Calculated properties

* trigonal GaBaTeO6 (P-31c): r²SCAN magnetic moment 1.00 μB/formula unit
* EuSnSeTe (R-3m): TASK (remark: another spin order may be lower) magnetic moment 7.0 μB/formula unit
* spinel copper(II) gallate: LDA (remark: another spin order may be lower) magnetic moment 0.91 μB/formula unit
* monoclinic Sr8B7O2N11S4 (C2): r2SCAN+rVV10 magnetic moment 0.00 μB/formula unit